We ran DFT (r2SCAN) on Al$_{3}$PdRh$_{2}$Zr$_{3}$ (P-62m, hexagonal) and found that its unit cell volume is 155.8 Å³ and its number of formula units Z is 1.

We ran DFT (r2SCAN) on InKTe$_{2}$ (I4/mcm, tetragonal) and found that its unit cell volume is 563.3 Å³, its number of formula units Z is 4 and its volume per atom is 35.20 Å³.

When MgSc$_{8}$ZnZr$_{2}$ (I4/mmm, tetragonal) is calculated with r2SCAN+SOC, the unit cell volume is 557.2 Å³ and the number of formula units Z is 2.

When AlAs$_{4}$GaSiZn (I-4, tetragonal) is calculated with HSEsol, the unit cell volume is 347.7 Å³ and the number of formula units Z is 2.

When Cl$_{2}$Sr$_{2}$Te (P-3m1, trigonal) is calculated with r2SCAN+rVV10, the unit cell volume is 158.1 Å³ and the number of atoms in the cell is 5.

When AlLaNi$_{4}$ (Cmmm, orthorhombic) is calculated with DFT (PBEsol), the unit cell volume (12 atoms) is 172.1 Å³ and the volume per atom is 14.34 Å³.

When S$_{2}$SeTe$_{3}$Zn$_{6}$ (P1, triclinic) is calculated with Stillinger-Weber (force field), the unit cell volume (12 atoms) is 295.6 Å³.

When YHgNS (R-3m) is calculated with PET-OMat-S+D3(BJ) (machine-learned potential), the unit cell volume (hexagonal axes) is 463.6 Å³ and the number of formula units Z is 6.